Computed values

According to r2SCAN, V₃Sr₂O₉ (Cc) has a conventional cell volume (56 atoms) of 740.3 Å³. At the LDA level, LiZnSb (lithium zinc antimonide) (P6₃mc) shows a cell volume of 113.6 Å³ and a number of formula units Z of 2. According to PBE, ThPd3 (Pm-3m) has a volume of the unit cell (Z = 1) of 75.28 Å³. According to r2SCAN, HfRh4Zn2Ga (P4/mmm) has a unit cell volume (8 atoms) of 113.6 Å³ and a volume per atom of 14.20 Å³. At the r2SCAN+rVV10 level, InSeO₄H (P-1) shows a unit-cell volume (Z = 4) of 355.3 Å³. At the r2SCAN+rVV10 level, Tc₃Mo₃NaTe₃Se₃S₂ (R3) shows a unit cell volume (hexagonal axes, Z = 3) of 979.2 Å³ and a volume per atom of 21.76 Å³. At the r2SCAN level, CdHgP₈ (P-1) shows a unit cell volume of 211.2 Å³ and a number of formula units Z of 1. At the PBEsol level, CoSr₃N₃ (P6₃/m) shows a volume of the conventional unit cell of 252.8 Å³ and a number of formula units Z of 2. According to PET-OMat-S (machine-learned potential), CoSi₂ (cobalt disilicide) (Cmce) has a unit cell volume of 301.2 Å³, a number of formula units Z of 8 and a volume per atom of 12.55 Å³. At the r2SCAN+rVV10+SOC level, V₃B₄ (Immm) shows a unit cell volume of 117.6 Å³, a number of atoms in the cell of 14 and a volume per atom of 8.400 Å³. According to PBEsol, ordered In₀.₅Ga₁.₅BAs₃ (P3m1) has a conventional cell volume (12 atoms) of 244.5 Å³. According to PBEsol, In₂SrBaSb₂ (P-3m1) has a cell volume V of 201.1 Å³ and a number of formula units Z of 1. At the r2SCAN+rVV10 level, Nb₅S₂ (I4/mmm) shows a unit cell volume (Z = 2) of 240.0 Å³. At the PBEsol level, Al4PN2Sb (P-4m2) shows a volume of the conventional unit cell of 128.7 Å³ and a number of atoms in the cell of 8. At the PET-OMat-S (machine-learned potential) level, Mo2Pt3Pd (Pmm2) shows a cell volume V of 91.75 Å³, a number of formula units Z of 1 and a volume per atom of 15.29 Å³. According to LDA, GeSbTe₃ (P2₁/m) has a unit cell volume (Z = 2) of 290.7 Å³. According to r2SCAN, Sn₁₂CuSi₁₆P₃ (P1) has a cell volume V (Z = 1) of 788.8 Å³. According to PBEsol, Al₂TeSe₄ (I4/m) has a volume of the unit cell of 351.2 Å³, a number of formula units Z of 2 and a volume per atom of 25.08 Å³. At the r2SCAN+rVV10 level, Y5SnSe4 (I4/m) shows a volume of the conventional unit cell of 499.4 Å³ and a number of formula units Z of 2. According to PBEsol, Sr2CaOsO6 (Fm-3m) has a unit cell volume (40 atoms) of 552.0 Å³. At the r2SCAN level, BaSrPtHg (F-43m) shows a volume of the conventional unit cell (16 atoms) of 472.0 Å³. According to optB88-vdW, SnWS2Se2 (P2/m) has a volume of the unit cell of 138.2 Å³ and a number of atoms in the cell of 6. At the PBEsol level, FeNaP (P4/nmm) shows a volume of the conventional unit cell of 94.26 Å³ and a number of atoms in the cell of 6. According to B3LYP, C14 Al₂Hf (P6₃/mmc) has a cell volume V of 209.6 Å³ and a number of formula units Z of 4.